DFT results

Ca2Cu5Zn5 (space group Pmmm, No. 47) by r²SCAN => DOS(E_F) 0.36 per eV per atom
SrLaC4 (space group C2/m, No. 12) by r²SCAN => DOS(E_F) 0.19 per eV per atom